Simulation summary

Q: What does r2SCAN+rVV10 give for amorphous zirconium germanium tellurium oxide (Te/(Zr+Ge+Te) = 0.18, Ge/(Zr+Ge+Te) = 0.05) (remark: a learned potential made the glass)?
A: The density ρ is 5.34 g/cm^3.

Q: What does r2SCAN give for orthorhombic Fe2RhPt (space group Cmmm)?
A: The formation energy from the elements is -0.26 eV atom⁻¹.

Q: What does r2SCAN give for Sr3Cu6Ga5 (space group Immm)?
A: The Im ε_inter at ħω = 0.5 eV is 115, the Im ε_inter at ħω = 0.75 eV is 42, the Im ε_inter at ħω = 1 eV is 29, the Im ε_inter at ħω = 1.25 eV is 21, the Im ε_inter at ħω = 1.5 eV is 17 and the Im ε_inter at ħω = 2 eV is 13.

Task: estimate the r2SCAN result for HfTe3O8 (space group Ia-3).
Answer: average QTAIM atomic volume of Hf 9.8 Å^3, average QTAIM atomic volume of Te 18.2 Å^3 and average QTAIM atomic volume of O 14.8 Å^3